Calculated properties

- monoclinic magnesium cadmium vanadium oxide MgCdVO<sub>4</sub> (Cm): optB88-vdW maximum atom-resolved spin moment 0.988 μB
- hexagonal Ho(0001)/hexagonal WS<sub>2</sub>(0001): r²SCAN+rVV10 shortest film–substrate distance 2.70 Å, interface dipole (ID) -1.20 eV
- monoclinic intermetallic RhPtPd<sub>4</sub>(001) (C2/m), 8.4-Å-thick slab: PET-MAD-S 1.6 (machine-learned potential) surface energy σ 1.82 J/m^2
- orthorhombic intermetallic Ti<sub>2</sub>Co<sub>3</sub>Pt<sub>3</sub> (Pmmm): r²SCAN+DMFT at 600 K with a fixed double counting, paramagnetic charge gap of the paramagnetic DMFT solution 0.0 eV, instantaneous local moment (DFT+DMFT) 1.561 μB, long-time local moment from DMFT 0.42 μB
- NaGeO(AsO4) (C2/c): r2SCAN nearest-neighbour As–O distance 1.69 Å, nearest-neighbour Ge–O distance 1.79 Å, nearest-neighbour Na–O distance 2.26 Å
- orthorhombic intermetallic Y<sub>3</sub>Pd<sub>3</sub>Cu (Imm2): r2SCAN perceptual lightness L* 75, CIE 1976 a* coordinate 4, CIE 1976 b* coordinate 0.00, CIELAB chroma C* 4
- orthorhombic Zn<sub>2</sub>(SeO<sub>3</sub>)F<sub>2</sub> (Pnma): r2SCAN vibrational Helmholtz energy A<sub>vib</sub> at 50 K 58 meV atom⁻¹, vibrational Helmholtz energy A<sub>vib</sub> at 100 K 56 meV atom⁻¹, vibrational Helmholtz energy A<sub>vib</sub> at 200 K 45 meV atom⁻¹, vibrational Helmholtz energy A<sub>vib</sub> at 298 K 26 meV atom⁻¹, vibrational Helmholtz energy A<sub>vib</sub> at 600 K -71 meV atom⁻¹, vibrational Helmholtz energy A<sub>vib</sub> at 1000 K -256 meV atom⁻¹
- monoclinic La<sub>6</sub>As<sub>2</sub>SbBi<sub>3</sub> (C2/m), under an applied pressure of 6 GPa: PET-MAD-S 1.6 (machine-learned potential) lowest optical-branch frequency at the BZ center (negative for an imaginary mode) 41.99 cm⁻¹
- tetragonal intermetallic MgRh<sub>2</sub>Ga (P4/mmm): r2SCAN Fermi-level density of states 0.29 per eV per atom
- triclinic C<sub>8</sub>H<sub>18</sub>N<sub>10</sub>S<sub>2</sub> (P-1): r²SCAN+rVV10 bulk modulus B 17 GPa
- filled skutterudite LaFe<sub>4</sub>Sb<sub>12</sub>, u: 4.3, j: 0.62, double counting: fixed, bands: r2scan, kelvin: 600: r²SCAN+DMFT at 600 K with U = 4.3 eV, J = 0.62 eV and a fixed double counting DMFT magnetic-ion character of the band-edge states (lesser of the two edge values, 0 if there is no gap or a broad band defines it) 0.00 %
- trigonal lithium lead plutonium bromide LiPbPuBr<sub>6</sub> (P-31c): r²SCAN+U total magnetic moment per atom 0.56 μB per atom